Calculated properties

According to r2SCAN, Au3Sn6Bi2Sb (C2/m) has a unit cell volume (Z = 2) of 635.1 Å³.
At the PET-OMat-S (machine-learned potential) level, HgZn3S2Te2 (R3m) shows a unit cell volume (hexagonal axes) of 630.0 Å³ and a number of formula units Z of 3.
At the HSE06 level, hexagonal Mo-Rh-Ni compound Mo3Rh2Ni (P-6m2) shows a unit cell volume of 83.44 Å³, a number of atoms in the cell of 6 and a volume per atom of 13.91 Å³.
At the PBE level, MgCd2CuO4 (Amm2) shows a unit cell volume (16 atoms) of 222.9 Å³ and a volume per atom of 13.93 Å³.
According to r2SCAN, orthorhombic CsEuZnO3 (cesium europium zinc oxide) (Cmcm) has a unit cell volume (24 atoms) of 450.7 Å³ and a volume per atom of 18.78 Å³.
According to r2SCAN, rhombohedral La-Y compound LaY (R3m) has a unit cell volume (hexagonal axes) of 643.1 Å³ and a number of atoms in the cell of 18.
At the SCAN+rVV10 level, tetragonal ZrTiAs (zirconium titanium arsenide) (I4/mmm) shows a unit cell volume (Z = 4) of 209.9 Å³.
At the vdW-DF-cx level, monoclinic SnF4 (tin fluoride) (C2/c) shows a unit cell volume of 230.8 Å³ and a number of atoms in the cell of 20.
At the r2SCAN level, monoclinic Eu5O4(SeO3)2Br3 (C2/m) shows a unit cell volume (40 atoms) of 702.0 Å³ and a volume per atom of 17.55 Å³.
At the r2SCAN level, cubic Cs2NaInCl6 (cesium sodium indium chloride) (Fm-3m) shows a unit cell volume (40 atoms) of 1177 Å³.
At the r²SCAN+D3(BJ) level, orthorhombic TiS3 (titanium sulfide) (Cmcm) shows a unit cell volume of 298.9 Å³, a number of formula units Z of 4 and a volume per atom of 18.68 Å³.
According to rMS-RPBEl, tetragonal Ir-Pt-Zn compound IrPt2Zn (P4/mmm) has a unit cell volume (Z = 1) of 57.31 Å³ and a volume per atom of 14.33 Å³.
According to r²SCANh, cubic Lu2Sn2O7 (lutetium tin oxide) (Fd-3m) has a unit cell volume (Z = 8) of 1085 Å³.
At the MACE-MPA-0 (machine-learned potential) level, monoclinic Zr2V2S7Se (Cm) shows a unit cell volume (24 atoms) of 510.3 Å³.
At the r2SCAN level, orthorhombic Hf-Ni-Sn compound Hf2Ni2Sn (Ama2) shows a unit cell volume of 711.6 Å³ and a number of atoms in the cell of 40.
According to r2SCAN, BaSrMn2P4 (Amm2) has a unit cell volume of 727.4 Å³, a number of atoms in the cell of 32 and a volume per atom of 22.73 Å³.
According to SevenNet-0 (machine-learned potential), Cd2SSe (R-3m) has a unit cell volume (hexagonal axes, 12 atoms) of 267.4 Å³ and a volume per atom of 22.28 Å³.
At the PBEsol level, orthorhombic Rh-Co-Cu-Al compound Rh2Co3Cu3Al8 (Pmm2) shows a unit cell volume of 197.5 Å³ and a number of atoms in the cell of 16.
At the PBEsol level, orthorhombic Ge2GaSb3Se8 (C222) shows a unit cell volume of 679.1 Å³ and a number of atoms in the cell of 28.
At the r²SCAN+rVV10 level, cubic Nd3Se4 (neodymium selenide) (I-43d) shows a unit cell volume of 703.1 Å³ and a number of formula units Z of 4.
At the r2SCAN level, Lu2NiGe6 (Amm2) shows a unit cell volume (18 atoms) of 329.9 Å³.
According to r2SCAN, scheelite-type YVO4 (I41/a) has a unit cell volume of 283.9 Å³ and a number of formula units Z of 4.
At the r²SCAN+rVV10 level, trigonal MnTi2S6 (manganese titanium sulfide) (P-3m1) shows a unit cell volume (Z = 1) of 170.3 Å³ and a volume per atom of 18.92 Å³.
According to r2SCAN, monoclinic BaZn2(AsO4)2 (P21/c) has a unit cell volume (52 atoms) of 832.5 Å³.
At the r2SCAN level, tetragonal K2ZnF4 (potassium zinc fluoride) (I4/mmm) shows a unit cell volume (Z = 2) of 213.6 Å³ and a volume per atom of 15.26 Å³.
According to vdW-DF3-opt1, Be2Mg2STe3 (P-4m2) has a unit cell volume of 197.9 Å³, a number of atoms in the cell of 8 and a volume per atom of 24.73 Å³.
According to PBE, orthorhombic Er3O4Br (Cmcm) has a unit cell volume (Z = 4) of 497.9 Å³ and a volume per atom of 15.56 Å³.
At the PBEsol level, triclinic Pt-Sn compound Pt5Sn (P-1) shows a unit cell volume (6 atoms) of 94.37 Å³.
At the r²SCAN+rVV10 level, orthorhombic BaIn2Br4 (barium indium bromide) (Pmmn) shows a unit cell volume of 462.0 Å³ and a number of atoms in the cell of 14.
At the r2SCAN level, orthorhombic ZnBe3Te4 (zinc beryllium telluride) (Pmn21) shows a unit cell volume of 384.3 Å³, a number of atoms in the cell of 16 and a volume per atom of 24.02 Å³.
According to rigid-ion Morse (force field), Ge3SiO8 (C2/m) has a unit cell volume of 219.3 Å³ and a number of formula units Z of 2.
According to PET-OMat-S (machine-learned potential), rhombohedral Ru-Ni-Cu compound RuNi2Cu (R3m) has a unit cell volume (hexagonal axes, 12 atoms) of 143.7 Å³ and a volume per atom of 11.98 Å³.